DFT results

r2SCAN+rVV10 gives P2Se3 in P21/c a stiffness coefficient c<sub>11</sub> of 25.4 GPa, a stiffness coefficient c<sub>12</sub> of 2.1 GPa, a stiffness coefficient c<sub>13</sub> of 24.7 GPa, a stiffness coefficient c<sub>22</sub> of 27.7 GPa, a stiffness coefficient c<sub>23</sub> of 9.3 GPa and a stiffness coefficient c<sub>33</sub> of 94.5 GPa.

r2SCAN+U predicts that MnPd<sub>2</sub>F<sub>8</sub> in No. 15 has a stiffness coefficient c<sub>46</sub> of 0.2 GPa.

r2SCAN predicts that CuInHfS<sub>3</sub> in No. 63 has a stiffness coefficient c<sub>44</sub> of 9.9 GPa, a stiffness coefficient c<sub>55</sub> of 35.0 GPa and a stiffness coefficient c<sub>66</sub> of 17.4 GPa.

r2SCAN gives BaSrIn<sub>2</sub>Sn<sub>2</sub> in No. 194 a stiffness coefficient c<sub>11</sub> of 76.5 GPa, a stiffness coefficient c<sub>12</sub> of 24.0 GPa, a stiffness coefficient c<sub>13</sub> of 25.5 GPa, a stiffness coefficient c<sub>33</sub> of 35.6 GPa and a stiffness coefficient c<sub>44</sub> of 28.4 GPa.

r2SCAN+U predicts that CoF3 in C2/c has a stiffness coefficient c<sub>11</sub> of 68.1 GPa, a stiffness coefficient c<sub>12</sub> of -16.2 GPa, a stiffness coefficient c<sub>13</sub> of 37.4 GPa, a stiffness coefficient c<sub>22</sub> of 64.2 GPa, a stiffness coefficient c<sub>23</sub> of 25.1 GPa and a stiffness coefficient c<sub>33</sub> of 115 GPa.

r2SCAN predicts that Ni2Cu7Zn3 in I4/mmm has a stiffness coefficient c<sub>11</sub> of 196 GPa, a stiffness coefficient c<sub>12</sub> of 140 GPa, a stiffness coefficient c<sub>13</sub> of 142 GPa, a stiffness coefficient c<sub>33</sub> of 193 GPa, a stiffness coefficient c<sub>44</sub> of 89.3 GPa and a stiffness coefficient c<sub>66</sub> of 91.6 GPa.

r2SCAN gives Au<sub>5</sub>GaSb in No. 123 a stiffness coefficient c<sub>11</sub> of 125 GPa, a stiffness coefficient c<sub>12</sub> of 93.9 GPa, a stiffness coefficient c<sub>13</sub> of 102 GPa, a stiffness coefficient c<sub>33</sub> of 140 GPa, a stiffness coefficient c<sub>44</sub> of 25.7 GPa and a stiffness coefficient c<sub>66</sub> of 16.0 GPa.

r2SCAN+rVV10 predicts that C<sub>15</sub>H<sub>24</sub>Cl<sub>2</sub>FeN<sub>24</sub>O<sub>8</sub> in No. 146 has a stiffness coefficient c<sub>11</sub> of 22.3 GPa, a stiffness coefficient c<sub>12</sub> of 13.5 GPa, a stiffness coefficient c<sub>13</sub> of 13.2 GPa, a stiffness coefficient c<sub>33</sub> of 16.4 GPa, a stiffness coefficient c<sub>44</sub> of 5.5 GPa and a stiffness coefficient c<sub>14</sub> of -1.9 GPa.

r2SCAN gives Ti3AuC in Cmcm a stiffness coefficient c<sub>11</sub> of 308 GPa, a stiffness coefficient c<sub>12</sub> of 120 GPa, a stiffness coefficient c<sub>13</sub> of 97.0 GPa, a stiffness coefficient c<sub>22</sub> of 225 GPa, a stiffness coefficient c<sub>23</sub> of 117 GPa and a stiffness coefficient c<sub>33</sub> of 332 GPa.

r2SCAN+U gives Ti<sub>15</sub>TaO<sub>32</sub> in No. 115 a stiffness coefficient c<sub>11</sub> of 367 GPa, a stiffness coefficient c<sub>12</sub> of 148 GPa, a stiffness coefficient c<sub>13</sub> of 147 GPa, a stiffness coefficient c<sub>33</sub> of 213 GPa, a stiffness coefficient c<sub>44</sub> of 49.6 GPa and a stiffness coefficient c<sub>66</sub> of 62.3 GPa.

r2SCAN gives YRuSi<sub>3</sub> in No. 107 a stiffness coefficient c<sub>11</sub> of 185 GPa, a stiffness coefficient c<sub>12</sub> of 93.8 GPa, a stiffness coefficient c<sub>13</sub> of 96.3 GPa, a stiffness coefficient c<sub>33</sub> of 229 GPa, a stiffness coefficient c<sub>44</sub> of 63.6 GPa and a stiffness coefficient c<sub>66</sub> of 60.4 GPa.

r2SCAN+rVV10 gives PtCr2O8 in C2/m a stiffness coefficient c<sub>44</sub> of 33.4 GPa, a stiffness coefficient c<sub>55</sub> of 26.6 GPa, a stiffness coefficient c<sub>66</sub> of 30.0 GPa, a stiffness coefficient c<sub>15</sub> of 8.8 GPa, a stiffness coefficient c<sub>25</sub> of -10.2 GPa and a stiffness coefficient c<sub>35</sub> of 4.2 GPa.